First-principles data

| Crystal | Symmetry | System | Functional | Result |
|---|---|---|---|---|
| face-centered cubic Pa | - | - | r²SCAN | E<sub>form</sub> 0.03 eV per atom |
| ZnLaRu<sub>2</sub>Ge<sub>2</sub> | P4mm | - | r2SCAN+rVV10 | V/N 19.2 Å³/atom |
| Ni<sub>2</sub>ScNbO<sub>6</sub> | P4/nmm | - | r2SCAN+U | E<sub>form</sub> -2.31 eV per atom |
| CaCu5-type YCu<sub>5</sub>(11-20) surface | - | - | r²SCAN | E<sub>surf</sub> 1.60 J m-2 |
| CdZnSi<sub>2</sub>As<sub>4</sub> | I-4 | holes | HSE06 with spin–orbit coupling | thermopower S with 1e+18 carriers/cm³ at 600 K 577 uV/K; thermopower S with 1e+19 carriers/cm³ at 600 K 382 uV/K; thermopower S with 1e+20 carriers/cm³ at 600 K 210 uV/K; thermopower S with 1e+21 carriers/cm³ at 600 K 92 uV/K |
| K2B6H6 | Fm-3m | - | r²SCAN | ion-clamped dielectric constant 2.76; ionic part of the relative permittivity 2.31; refr. index 1.66; refractive index anisotropy (Δn) 0.000; below-bandgap Fresnel reflectance 0.062; optical polarizability 14.9 Å³ per formula unit |
| Zn<sub>2</sub>NiIrO<sub>6</sub> | P2<sub>1</sub>/c | - | r²SCAN | mean Ni spin magnetic moment including the spin polarization it induces 1.83 μ_B; mean Ir spin magnetic moment including the spin polarization it induces 2.43 μ_B |
| MgV<sub>2</sub>Pd<sub>8</sub> | C2/m | - | r²SCAN | magnetic moment per atom 0.00 μ_B/atom |